DFT results

PtSn6Sb (C2/m) by DFT (r2SCAN) -> energy above hull (E_hull) 120 meV/atom, E_coh 3.54 eV per atom, D(E_F) 0.39 per eV per atom, band value of the electronic specific heat coefficient 7.28 mJ/(mol K²), crystallographic density D_x 7.19 g/cm3, ΔE_f with SOC -0.061 eV per atom
amorphous Zn54In31Al15 oxide by r2SCAN+rVV10 (remark: a learned potential made the glass) -> phonon entropy at 300 K 2.62 k_B per atom, zero-point energy (ZPE) 63.5 meV/atom
Mo2Hf2C3 (C2/m, No. 12), (001) facet, film 10.4 angstroms in thickness by PBEsol+DMFT -> electronic specific heat coefficient C_el/T 11.844 mJ/(mol K²)
TiFeCo6 (P4/mmm) by DFT (r2SCAN) -> energy above hull (E_hull) 85 meV/atom, E_coh 4.79 eV per atom, D(E_F) 0.59 per eV per atom, band value of the electronic specific heat coefficient 11.20 mJ/(mol K²), crystallographic density D_x 8.34 g/cm3
amorphous SiN0.099 (2.351 g/cc) by r2SCAN+rVV10 (remark: a learned potential made the glass) -> phonon entropy at 300 K 2.36 k_B per atom, zero-point energy (ZPE) 63.7 meV/atom
ordered SrMg1.5Zn0.5 (R-3m, No. 166) by DFT (r2SCAN) -> energy above hull (E_hull) 41 meV/atom, E_coh 1.80 eV per atom, D(E_F) 0.75 per eV per atom, band value of the electronic specific heat coefficient 5.31 mJ/(mol K²), crystallographic density D_x 3.00 g/cm3
In2BaSi2 (Cmcm, No. 63) by DFT (r2SCAN) -> energy above hull (E_hull) 64 meV/atom, E_coh 3.56 eV per atom, D(E_F) 0.19 per eV per atom, band value of the electronic specific heat coefficient 2.20 mJ/(mol K²), crystallographic density D_x 5.14 g/cm3
Ru3Zr2Sc (P-3m1, No. 164) by DFT (r2SCAN) -> energy above hull (E_hull) 0.0 meV/atom, E_coh 6.45 eV per atom, D(E_F) 0.28 per eV per atom, band value of the electronic specific heat coefficient 3.96 mJ/(mol K²), crystallographic density D_x 8.65 g/cm3